Simulation summary

TiBr2F (#71)
functional: r2SCAN+U+rVV10
m_h* along a: 1.1 m₀
effective mass of holes in the c direction: 3.5 m₀
hole effective mass along the b axis: 43 m₀

Cs2K2ZnBi2 (#166)
functional: r2SCAN+rVV10
valence-band hole effective mass within the ab plane: 1.7 m₀
effective mass of holes in the c direction: 2.4 m₀

KZnPdCl6 (#5)
functional: r2SCAN+rVV10
m_h* along a: 3.3 m₀
hole effective mass along the b axis: 15 m₀

C13H13BrO3 (#9)
functional: r2SCAN+rVV10
hole effective mass along a direction 9° from [10−1]: 16 m₀
hole effective mass along a direction 13° from [101]: 21 m₀
hole effective mass along the b axis: 22 m₀

Ra2CdAs2 (#36)
functional: r2SCAN+rVV10
m_h* along a: 0.21 m₀
hole effective mass along the b axis: 0.94 m₀
effective mass of holes in the c direction: 1.3 m₀

Rb3VCl7 (#127)
functional: r2SCAN+U+rVV10
valence-band hole effective mass within the ab plane: 6.1 m₀
effective mass of holes in the c direction: 10 m₀

Cs2Ag2TiS4 (P42/mcm)
functional: r2SCAN+rVV10
valence-band hole effective mass within the ab plane: 0.51 m₀
effective mass of holes in the c direction: 2.9 m₀

SbH3C2O4F6 (#9)
functional: r2SCAN+rVV10
effective mass of holes at 4° to the c-axis: 11 m₀
effective mass of holes at 4° to the bc-plane normal: 25 m₀
hole effective mass along the b axis: 38 m₀

Ag2CoMnCl6 (R3)
functional: r2SCAN+U
valence-band hole effective mass within the ab plane: 2.8 m₀
effective mass of holes in the c direction: 9.5 m₀

SnGe2Se3 (#156)
functional: r2SCAN+rVV10
valence-band hole effective mass within the ab plane: 0.23 m₀
effective mass of holes in the c direction: 0.40 m₀

CrGe2Br6 (#12)
functional: r2SCAN+U+rVV10
hole effective mass along the b axis: 2.1 m₀
effective mass of holes in the c direction: 2.2 m₀

Li2ZrF6 (#162)
functional: r²SCAN
valence-band hole effective mass within the ab plane: 10 m₀
effective mass of holes in the c direction: 5.3 m₀

CsWBr6 (#15)
functional: r2SCAN+U+rVV10
m_h* along a: 3.9 m₀
hole effective mass along the b axis: 4.2 m₀
effective mass of holes along c*: 6.8 m₀

RbGaSn2F8 (#2)
functional: r2SCAN+rVV10
hole effective mass along a direction 6° from [101]: 0.70 m₀
hole effective mass along a direction 10° from [1−1−1]: 4.5 m₀
hole effective mass along a direction 5° from [110]: 7.6 m₀

Sr2EuRuO6 (P21/c)
functional: r²SCAN
effective mass of holes along c*: 1.9 m₀
m_h* along a: 3.1 m₀
hole effective mass along the b axis: 3.9 m₀

Rb2MgSiS4 (#70)
functional: r2SCAN+rVV10
hole effective mass along the b axis: 1.2 m₀
m_h* along a: 1.3 m₀
effective mass of holes in the c direction: 10 m₀